Simulation summary

Crystal; Symmetry; Method; Result
SnHfBa4O8; C2/m; SevenNet-0 (machine-learned potential); volume of the conventional unit cell (28 atoms) 478.7 Å³
Cs2Sb; Pnma; vdW-DF2; cell volume V (24 atoms) 1292 Å³
Ge3Si; Cm; DFT (PBE); "cell volume 549.3 Å³; number of atoms in the cell 24; volume per atom 22.89 Å³"
Al2InYO6; R32; DFT (PBEsol); "cell volume (hexagonal axes, Z = 3) 300.4 Å³; volume per atom 10.01 Å³"